At the PBEsol level, fluorite-type CoSi2 shows a mean linear thermal expansion coefficient at 300 K of 8.091 10⁻⁶/K, a mean Grüneisen parameter at 300 K of 1.679, a heat capacity at constant pressure at 300 K of 64.62 J/(mol K) and an entropy at 298.15 K of 60.78 J/(mol K). Experiment gives it a linear thermal expansion coefficient of 10.14 10⁻⁶/K, a heat capacity of 65.47 J/(mol K) (298.15 K) and a standard entropy of 15.3 cal/(mol K) (CaF2 type, 298 K). At the PBEsol level, half-Heusler NiScSb shows a mean linear thermal expansion coefficient at 300 K of 9.754 10⁻⁶/K, a mean Grüneisen parameter at 300 K of 1.600, a heat capacity at constant pressure at 300 K of 70.65 J/(mol K) and an entropy at 298.15 K of 89.67 J/(mol K). According to r2SCAN, AuRhNb6 in Pm-3, #200 has a mean linear thermal expansion coefficient at 300 K of 6.609 10⁻⁶/K, a mean Grüneisen parameter at 300 K of 1.737, a heat capacity at constant pressure at 300 K of 197.60 J/(mol K) and an entropy at 298.15 K of 283.04 J/(mol K). According to PBEsol, Pb3SnTe4 in Pm-3m, #221 has a mean linear thermal expansion coefficient at 300 K of 21.47 10⁻⁶/K, a mean Grüneisen parameter at 300 K of 2.400, a heat capacity at constant pressure at 300 K of 206.56 J/(mol K) and an entropy at 298.15 K of 430.96 J/(mol K). According to r2SCAN, Sc2PS in P4/mmm, #123 has a mean linear thermal expansion coefficient at 300 K of 10.45 10⁻⁶/K, a mean Grüneisen parameter at 300 K of 1.619, a heat capacity at constant pressure at 300 K of 90.96 J/(mol K) and an entropy at 298.15 K of 96.36 J/(mol K). At the PBEsol level, Mg2SiGeAs4 in I-4, #82 shows a mean linear thermal expansion coefficient at 300 K of 3.137 10⁻⁶/K, a mean Grüneisen parameter at 300 K of 0.354, a heat capacity at constant pressure at 300 K of 181.52 J/(mol K) and an entropy at 298.15 K of 252.32 J/(mol K). At the PET-OMAD-S (machine-learned potential) level, B2 RhSc shows a mean linear thermal expansion coefficient at 300 K of 10.13 10⁻⁶/K, a mean Grüneisen parameter at 300 K of 1.763, a heat capacity at constant pressure at 300 K of 47.50 J/(mol K) and an entropy at 298.15 K of 62.90 J/(mol K). At the PBEsol level, rock-salt SrSe shows a mean linear thermal expansion coefficient at 300 K of 14.43 10⁻⁶/K, a mean Grüneisen parameter at 300 K of 1.456, a heat capacity at constant pressure at 300 K of 49.42 J/(mol K) and an entropy at 298.15 K of 81.18 J/(mol K).